First-principles data

At the r²SCAN with HSE06 band edges level, Tm at the Cd position in Cd2P4SiSn in I-4, no. 82 (Wyckoff 2c, x = 0, y = 0.5, z = 0.25, in the chemical potential limit that most favors the defect) shows a formation energy at the VBM for charge state +1 of 0.56 eV, a formation energy at the VBM for charge state 0 of 2.40 eV, a formation energy at the VBM for charge state -1 of 4.28 eV, a formation energy at the VBM for charge state -2 of 6.58 eV and a formation energy at the VBM for charge state -3 of 8.89 eV.

According to r²SCAN, FeGa2Ir2NiTi2 in P-4m2, no. 115 has a shear modulus of elasticity of 57.2 GPa, a modulus of elasticity of 157 GPa, a Poisson's ratio σ of 0.37, a density ρ of 11.3 g/cm^3, a hydrostatic bulk modulus of 199 GPa and an elastic anisotropy index Aᵁ of 6.0.

According to r²SCANh, Mo3Te8W in Imm2, no. 44 (under biaxial strain of +0.75% in the (010) plane) has a calculated smallest direct gap of 1.384 eV.

At the r²SCAN level, AlLa3NiS7 in P6_3, no. 173 shows a number of 5d electrons per lanthanum atom in filled states of 1.7, a number of 4f electrons per lanthanum atom in filled states of 0.2, an occupied La 4f band centre relative to the VBM of -1.55 eV, a number of 3d electrons per nickel atom in filled states of 8.5, an occupied Ni 3d band centre relative to the VBM of -2.13 eV and a number of 3p electrons per aluminum atom in filled states of 1.6.

According to r²SCAN, Ba3Rh2Sn3 in Cmcm, no. 63 has a number of 5p electrons per tin atom in filled states of 3.2 and an occupied Sn 5p band center relative to the Fermi level of -2.03 eV.

According to MACE-MPA-0 (machine-learned potential), Nb2VAu9 in P-3m1 has a lowest q = 0 optical phonon frequency ν_opt (minus sign if imaginary) of 29.92 cm⁻¹.

According to r²SCAN, Ag5Cl6Li in C2/m, no. 12 has a splitting of the top two valence bands of 0.03 eV.

At the r²SCAN level, Fe5Ga in C2/m, no. 12 (uniaxial [010] strain of +2.4%, laterally clamped) shows a calculated bandgap of 0.00 eV.

At the r²SCAN+rVV10 level, the hexagonal ZnO(11-20)/CrVO4-type InVO4(011) interface shows an ideal work of separation (W_sep) of 0.96 J m⁻², a minimum distance across the interface d_min of 2.00 Å and a dipole potential step across the interface of -0.75 eV.

According to rev-vdW-DF2, Ge3Ti in I4/mmm, no. 139 has an electronic density of states near the Fermi level (within about 0.2 eV) of 0.608 states/eV per atom and an avg. Fermi velocity vF of 4.617 10⁵ m/s.

According to r²SCAN, CoFeHfZr in F-43m, no. 216 has a R(450 nm) of 50 %, a R(550 nm) of 52 %, a R(633 nm) of 50 % and a R(650 nm) of 49 %.

According to HSEsol, pyrite iron disulfide has a calculated bandgap of 2.45 eV.

At the r²SCAN+rVV10 level, HfZr3Se8 in R-3m shows a pressure derivative of the band gap of -116 meV/GPa, a calculated dE_g/d ln V of 3.11 eV, a calculated volume deformation potential of the minimum direct band gap of 3.11 eV and a hydrostatic bulk modulus of 26.8 GPa.

According to phonons at Γ and the response to a field (r²SCAN), scheelite-type zirconium germanate has a static dielectric constant used in AMSET of 17.1 and an effective PO phonon energy ħω_PO of 73 meV.

According to LDA, Heusler AlCu2Ti has an electronic density of states near the Fermi level (within about 0.2 eV) of 0.435 states/eV per atom and an avg. Fermi velocity vF of 4.841 10⁵ m/s.

At the HSE level, F8Mg2SrV in Cmmm, no. 65 shows a largest sphere-integrated V moment magnitude of 2.28 μB.